strontium acetylide-II (SrC2) (space group C2/c, No. 15) | r²SCAN+rVV10, harmonic | upper-to-lower edge frequency ratio of the lowest phonon band gap (r2SCAN, 1 if no gap): 5.33 | vibrational zero-point energy at the r²SCAN level: 71.5 meV/atom | S_vib(298 K, r2SCAN): 81.6 J/(mol K)
Nb₄N₅ (space group I4/m, No. 87) | r²SCAN, harmonic | upper-to-lower edge frequency ratio of the lowest phonon band gap (r2SCAN, 1 if no gap): 1.19 | vibrational zero-point energy at the r²SCAN level: 69.9 meV/atom | S_vib(298 K, r2SCAN): 160.2 J/(mol K)
Cu2HgTeI2 (space group Cmc21) | r²SCAN+rVV10, harmonic | upper-to-lower edge frequency ratio of the lowest phonon band gap (r2SCAN, 1 if no gap): 1.06 | vibrational zero-point energy at the r²SCAN level: 18.0 meV/atom | S_vib(298 K, r2SCAN): 294.6 J/(mol K)
Hf₄Zn₄Cd₂Ba₇O₂₁ (space group I4̄m2, No. 119) | r²SCAN, harmonic | upper-to-lower edge frequency ratio of the lowest phonon band gap (r2SCAN, 1 if no gap): 1.03 | vibrational zero-point energy at the r²SCAN level: 51.0 meV/atom | S_vib(298 K, r2SCAN): 1015 J/(mol K)
TcSi₁₅N₃₂ (space group R3̄, No. 148) | harmonic phonons (r²SCAN, with PBEsol+U's Born charges) | upper-to-lower edge frequency ratio of the lowest phonon band gap (r2SCAN, 1 if no gap): 1.11 | vibrational zero-point energy at the r²SCAN level: 120.3 meV/atom | S_vib(298 K, r2SCAN): 312 J/(mol K) | C_V(298 K) from r2SCAN harmonic phonons: 581 J/(mol K)
sodium zinc antimonide (NaZnSb) (space group Pbca, No. 61) | r²SCAN, harmonic | upper-to-lower edge frequency ratio of the lowest phonon band gap (r2SCAN, 1 if no gap): 1.12 | vibrational zero-point energy at the r²SCAN level: 23.6 meV/atom | S_vib(298 K, r2SCAN): 118.8 J/(mol K)
BeZnO₂ (space group I4̄2d, No. 122) | r²SCAN, harmonic | upper-to-lower edge frequency ratio of the lowest phonon band gap (r2SCAN, 1 if no gap): 1.14 | vibrational zero-point energy at the r²SCAN level: 86.3 meV/atom | S_vib(298 K, r2SCAN): 56.4 J/(mol K)
CdMg₂Se₃ (space group Cc, No. 9), element: Cd | r²SCAN+rVV10, harmonic | upper-to-lower edge frequency ratio of the lowest phonon band gap (r2SCAN, 1 if no gap): 1.44 | vibrational zero-point energy at the r²SCAN level: 31.6 meV/atom | S_vib(298 K, r2SCAN): 214.2 J/(mol K) | r2SCAN Cd-projected mean phonon frequency ⟨ω⟩: 100 cm^-1 | ⟨F⟩_Cd (r²SCAN): 90 N/m | 1D u_rms(Cd) at 0 K (r2SCAN): 0.0472 angstrom
tetragonal Mo5Si3 (space group I4/mcm) | r²SCAN, harmonic | upper-to-lower edge frequency ratio of the lowest phonon band gap (r2SCAN, 1 if no gap): 1 | vibrational zero-point energy at the r²SCAN level: 45.7 meV/atom | S_vib(298 K, r2SCAN): 196.8 J/(mol K) [lab value: standard entropy = 208 J/(mol K) (298 K)]
Ca₃BN₃ (space group P4/mmm, No. 123) | r²SCAN, harmonic | upper-to-lower edge frequency ratio of the lowest phonon band gap (r2SCAN, 1 if no gap): 1.02 | vibrational zero-point energy at the r²SCAN level: 74.3 meV/atom | S_vib(298 K, r2SCAN): 135.1 J/(mol K)
CrGa₂Te₄ (space group P3̄m1, No. 164) | r²SCAN+rVV10, harmonic | upper-to-lower edge frequency ratio of the lowest phonon band gap (r2SCAN, 1 if no gap): 1.2 | vibrational zero-point energy at the r²SCAN level: 23.2 meV/atom | S_vib(298 K, r2SCAN): 298.2 J/(mol K)
LaSr₁₂Ba₄AsS₁₆ (space group I4/m, No. 87) | r²SCAN+rVV10, harmonic | upper-to-lower edge frequency ratio of the lowest phonon band gap (r2SCAN, 1 if no gap): 1 | vibrational zero-point energy at the r²SCAN level: 28.2 meV/atom | S_vib(298 K, r2SCAN): 1204 J/(mol K)
Zn₃CaSr (space group Cmcm, No. 63) | r²SCAN+rVV10, harmonic | upper-to-lower edge frequency ratio of the lowest phonon band gap (r2SCAN, 1 if no gap): 1 | vibrational zero-point energy at the r²SCAN level: 21.2 meV/atom | S_vib(298 K, r2SCAN): 209.5 J/(mol K)
Sr7In3O2 (space group Cmmm) | r²SCAN, harmonic | upper-to-lower edge frequency ratio of the lowest phonon band gap (r2SCAN, 1 if no gap): 1 | vibrational zero-point energy at the r²SCAN level: 23.3 meV/atom | S_vib(298 K, r2SCAN): 505 J/(mol K)
HgCu₂SiTe₂Se₂ (space group Fmm2, No. 42), element: Hg | r²SCAN, harmonic | upper-to-lower edge frequency ratio of the lowest phonon band gap (r2SCAN, 1 if no gap): 1.77 | vibrational zero-point energy at the r²SCAN level: 26.6 meV/atom | S_vib(298 K, r2SCAN): 326.4 J/(mol K) | r2SCAN Hg-projected mean phonon frequency ⟨ω⟩: 56 cm^-1 | ⟨F⟩_Hg (r²SCAN): 59 N/m
Hf2TaC2 (space group C2/c) | r²SCAN, harmonic | upper-to-lower edge frequency ratio of the lowest phonon band gap (r2SCAN, 1 if no gap): 2.52 | vibrational zero-point energy at the r²SCAN level: 60.3 meV/atom | S_vib(298 K, r2SCAN): 118.5 J/(mol K)